| compound | space group | functional | result |
|---|---|---|---|
| LiCm(CO$_{3}$)$_{2}$ | C2/c | r2SCAN | electrons per atom (filled shells, O 2p) 4.7; band centre from the valence band top (filled shells, O 2p) -3.64 eV |
| BaCa$_{2}$Rh | Cmcm | r2SCAN | electrons per atom (filled shells, Ba 5p) 6.0; band centre from the Fermi level (filled shells, Ba 5p) -13.95 eV; electrons per atom (filled shells, Rh 4d) 9.1; band centre from the Fermi level (filled shells, Rh 4d) -1.77 eV |
| AuBa$_{2}$GeSi$_{2}$ | Fmmm | r2SCAN | electrons per atom (filled shells, Ba 5p) 6.0; band centre from the Fermi level (filled shells, Ba 5p) -13.77 eV; electrons per atom (filled shells, Au 5d) 9.7; band centre from the Fermi level (filled shells, Au 5d) -5.11 eV; electrons per atom (filled shells, Ge 4s) 1.5; band centre from the Fermi level (filled shells, Ge 4s) -8.71 eV |
| C$_{22}$H$_{18}$N$_{4}$O$_{2}$ | P$\bar{1}$ | r2SCAN+rVV10 | electrons per atom (filled shells, C 2p) 2.7; band centre from the valence band top (filled shells, C 2p) -5.40 eV; electrons per atom (filled shells, H 1s) 0.6; band centre from the valence band top (filled shells, H 1s) -6.44 eV; electrons per atom (filled shells, O 2p) 4.7; band centre from the valence band top (filled shells, O 2p) -5.02 eV |
| In$_{3}$Te | Imm2 | r2SCAN+rVV10 | electrons per atom (filled shells, In 5s) 1.4; band centre from the Fermi level (filled shells, In 5s) -4.67 eV; electrons per atom (filled shells, In 5p) 1.6; electrons per atom (filled shells, Te 5s) 1.7; band centre from the Fermi level (filled shells, Te 5s) -11.30 eV; electrons per atom (filled shells, Te 5p) 4.2 |
| Br$_{6}$Cs$_{3}$La | C2/c | r2SCAN+rVV10 | electrons per atom (filled shells, Cs 5p) 6.0; band centre from the valence band top (filled shells, Cs 5p) -6.51 eV; electrons per atom (filled shells, La 5d) 1.6; electrons per atom (filled shells, La 4f) 0.2; band centre from the valence band top (filled shells, La 4f) -0.60 eV; electrons per atom (filled shells, Br 4p) 5.6 |
| Ba$_{14}$Li$_{5}$N$_{6}$Na$_{11}$ | F$\bar{4}$3m | r2SCAN | electrons per atom (filled shells, Ba 5p) 6.0; band centre from the Fermi level (filled shells, Ba 5p) -13.89 eV; electrons per atom (filled shells, N 2p) 4.7; band centre from the Fermi level (filled shells, N 2p) -1.88 eV |
| Ag$_{2}$Cl$_{8}$NaRh | P$\bar{1}$ | r2SCAN+rVV10 | electrons per atom (filled shells, Ag 4d) 9.6; band centre from the valence band top (filled shells, Ag 4d) -3.19 eV; electrons per atom (filled shells, Rh 4d) 7.6; band centre from the valence band top (filled shells, Rh 4d) -2.37 eV; electrons per atom (filled shells, Cl 3p) 5.4; band centre from the valence band top (filled shells, Cl 3p) -2.66 eV |
| CoNi$_{2}$W | I$\bar{4}$m2 | r2SCAN | electrons per atom (filled shells, W 5d) 5.1; band centre from the Fermi level (filled shells, W 5d) -3.54 eV; electrons per atom (filled shells, Co 3d) 7.8; band centre from the Fermi level (filled shells, Co 3d) -2.26 eV; electrons per atom (filled shells, Ni 3d) 8.8; band centre from the Fermi level (filled shells, Ni 3d) -2.39 eV |
| AsHfTa | Pnma | r2SCAN | electrons per atom (filled shells, Hf 5d) 3.2; band centre from the Fermi level (filled shells, Hf 5d) -2.91 eV; electrons per atom (filled shells, Ta 5d) 4.2; band centre from the Fermi level (filled shells, Ta 5d) -2.78 eV; electrons per atom (filled shells, As 4s) 1.4; band centre from the Fermi level (filled shells, As 4s) -12.96 eV |
| B$_{2}$CNdNi$_{2}$ | I4/mmm | r2SCAN | electrons per atom (filled shells, C 2p) 3.2; band centre from the Fermi level (filled shells, C 2p) -4.82 eV |
| Zr4Ru5In | P4/mmm | r2SCAN | electrons per atom (filled shells, Zr 4d) 2.9; band centre from the Fermi level (filled shells, Zr 4d) -2.73 eV; electrons per atom (filled shells, Ru 4d) 7.4; band centre from the Fermi level (filled shells, Ru 4d) -2.40 eV; electrons per atom (filled shells, In 5s) 1.0; band centre from the Fermi level (filled shells, In 5s) -6.47 eV |
| B$_{3}$C$_{4}$La$_{4}$ | P2/m | r2SCAN | electrons per atom (filled shells, La 5d) 1.8; electrons per atom (filled shells, La 4f) 0.2; band centre from the Fermi level (filled shells, La 4f) -2.14 eV; electrons per atom (filled shells, B 2p) 2.3; electrons per atom (filled shells, C 2p) 3.3; band centre from the Fermi level (filled shells, C 2p) -2.92 eV |
| ClO$_{6}$PaTe | Imma | r2SCAN | electrons per atom (filled shells, Te 5p) 1.2; band centre from the valence band top (filled shells, Te 5p) -5.65 eV; electrons per atom (filled shells, Cl 3p) 4.7; band centre from the valence band top (filled shells, Cl 3p) -2.21 eV; electrons per atom (filled shells, O 2p) 4.7; band centre from the valence band top (filled shells, O 2p) -2.66 eV |
| In$_{2}$La$_{5}$Pt | Pbam | r2SCAN | electrons per atom (filled shells, In 5s) 1.2; band centre from the Fermi level (filled shells, In 5s) -5.17 eV; electrons per atom (filled shells, In 5p) 2.2; band centre from the Fermi level (filled shells, In 5p) -1.05 eV |
| CaPd$_{4}$Si$_{3}$ | P4/mmm | r2SCAN | electrons per atom (filled shells, Pd 4d) 9.3; band centre from the Fermi level (filled shells, Pd 4d) -3.96 eV; electrons per atom (filled shells, Si 3p) 3.0; band centre from the Fermi level (filled shells, Si 3p) -3.86 eV |
| Cl$_{4}$Na$_{10}$O$_{3}$ | I4/mmm | r2SCAN | electrons per atom (filled shells, O 2p) 5.4; band centre from the valence band top (filled shells, O 2p) -0.28 eV; electrons per atom (filled shells, Cl 3p) 5.7; band centre from the valence band top (filled shells, Cl 3p) -3.43 eV |
| AgGaSe$_{2}$ (silver gallium selenide) | Pmn2$_{1}$ | r2SCAN+rVV10 | electrons per atom (filled shells, Ag 4d) 9.8; band centre from the Fermi level (filled shells, Ag 4d) -3.93 eV; electrons per atom (filled shells, Ga 4s) 1.1; band centre from the Fermi level (filled shells, Ga 4s) -8.31 eV; electrons per atom (filled shells, Ga 4p) 1.7; electrons per atom (filled shells, Se 4p) 4.6 |
| Ba$_{2}$BiPt$_{4}$Sb$_{3}$ | P$\bar{4}$m2 | r2SCAN+rVV10 | electrons per atom (filled shells, Bi 6p) 3.4; band centre from the Fermi level (filled shells, Bi 6p) -3.68 eV; electrons per atom (filled shells, Sb 5s) 1.7; band centre from the Fermi level (filled shells, Sb 5s) -9.84 eV; electrons per atom (filled shells, Sb 5p) 3.6; band centre from the Fermi level (filled shells, Sb 5p) -3.68 eV |
| Al$_{4}$Ni$_{2}$TiZn | I4/mmm | r2SCAN | electrons per atom (filled shells, Al 3p) 2.5; band centre from the Fermi level (filled shells, Al 3p) -3.98 eV |
| F$_{5}$KS | Cc | r2SCAN | electrons per atom (filled shells, K 3p) 6.0; band centre from the valence band top (filled shells, K 3p) -10.80 eV; electrons per atom (filled shells, S 3p) 1.8; band centre from the valence band top (filled shells, S 3p) -6.21 eV; electrons per atom (filled shells, F 2p) 5.4; band centre from the valence band top (filled shells, F 2p) -3.62 eV |
| InRhY$_{2}$ | P4/mmm | r2SCAN | electrons per atom (filled shells, Y 4d) 2.0; band centre from the Fermi level (filled shells, Y 4d) -2.25 eV; electrons per atom (filled shells, Rh 4d) 8.4; band centre from the Fermi level (filled shells, Rh 4d) -2.49 eV; electrons per atom (filled shells, In 5s) 1.2; band centre from the Fermi level (filled shells, In 5s) -5.75 eV |
| Fe$_{4}$PdW | F$\bar{4}$3m | r2SCAN | electrons per atom (filled shells, W 5d) 5.0; band centre from the Fermi level (filled shells, W 5d) -2.84 eV; electrons per atom (filled shells, Fe 3d) 6.8; band centre from the Fermi level (filled shells, Fe 3d) -2.67 eV; electrons per atom (filled shells, Pd 4d) 9.2; band centre from the Fermi level (filled shells, Pd 4d) -3.63 eV |
| C$_{18}$H$_{14}$CuN$_{8}$ | P$\bar{1}$ | r2SCAN+rVV10 | electrons per atom (filled shells, Cu 3d) 9.2; band centre from the valence band top (filled shells, Cu 3d) -1.95 eV; electrons per atom (filled shells, C 2p) 2.7; band centre from the valence band top (filled shells, C 2p) -4.80 eV; electrons per atom (filled shells, N 2p) 3.8; band centre from the valence band top (filled shells, N 2p) -3.82 eV |